Simulation summary

Q: What does r2SCAN give for CeAuAl3 in I4mm?
A: The absolute local spin moment on Ce including SOC is 0.91 Bohr magnetons.

Q: What does r2SCAN give for RbMnPaN3 in P21/m, monoclinic?
A: The absolute local spin moment on Mn including SOC is 2.77 Bohr magnetons.

Q: What does r2SCAN give for K4IrO5 in I4?
A: The absolute local spin moment on Ir including SOC is 0.97 Bohr magnetons and the absolute local spin moment on O including SOC is 0.23 Bohr magnetons.

Task: estimate the r2SCAN+rVV10 result for Rb2HgNpCl6 in R-3, rhombohedral.
Answer: absolute local spin moment on Np including SOC 2.73 Bohr magnetons and total spin magnetization with SOC 2.87 μB per formula unit

Task: estimate the r2SCAN+rVV10 result for K4Y3MnTe8 in R-3m.
Answer: absolute local spin moment on Mn including SOC 4.33 Bohr magnetons and total spin magnetization with SOC 4.13 μB per formula unit

Q: What does r2SCAN+rVV10 give for Eu5In2Sb6 in Pbam, orthorhombic?
A: The absolute local spin moment on Eu including SOC is 6.81 Bohr magnetons and the total spin magnetization with SOC is 34.72 μB per formula unit.

Task: estimate the r2SCAN+rVV10 result for Ba2AgPuS5 in Cmc21.
Answer: absolute local spin moment on Pu including SOC 3.74 Bohr magnetons and total spin magnetization with SOC 3.36 μB per formula unit

Q: What does r2SCAN+U give for BaYbCo4O7 in Cc, monoclinic?
A: The absolute local spin moment on Yb including SOC is 0.84 Bohr magnetons and the total spin magnetization with SOC is 1.91 μB per formula unit.

Q: What does r2SCAN give for Sr2MgPtO6 in R-3, rhombohedral?
A: The absolute local spin moment on Pt including SOC is 0.42 Bohr magnetons, the absolute local spin moment on O including SOC is 0.13 Bohr magnetons and the total spin magnetization with SOC is 1.42 μB per formula unit.

Task: estimate the r2SCAN+U result for AlCrIrO6 in P42nm, tetragonal.
Answer: absolute local spin moment on Cr including SOC 2.08 Bohr magnetons and absolute local spin moment on Ir including SOC 0.26 Bohr magnetons

Task: estimate the r2SCAN+rVV10 result for Cs3Bi2 in C2/c, monoclinic.
Answer: absolute local spin moment on Bi including SOC 0.00 Bohr magnetons and total spin magnetization with SOC 0.00 μB per formula unit

Q: What does r2SCAN+rVV10 give for Rb3PaPu3Se8 in R-3m, rhombohedral?
A: The absolute local spin moment on Pa including SOC is 0.84 Bohr magnetons, the absolute local spin moment on Pu including SOC is 4.67 Bohr magnetons and the total spin magnetization with SOC is 15.50 μB per formula unit.

Task: estimate the r2SCAN result for YbCrSb3 in Pbcm.
Answer: absolute local spin moment on Cr including SOC 3.21 Bohr magnetons

Task: estimate the r2SCAN+rVV10 result for CeGdSi2I2 in P3m1, trigonal.
Answer: absolute local spin moment on Ce including SOC 0.94 Bohr magnetons and absolute local spin moment on Gd including SOC 7.05 Bohr magnetons

Task: estimate the r2SCAN result for HfVAl in Imma.
Answer: absolute local spin moment on V including SOC 1.72 Bohr magnetons

Task: estimate the r2SCAN+U result for Sc4Np4O11 in Pm, monoclinic.
Answer: absolute local spin moment on Np including SOC 3.25 Bohr magnetons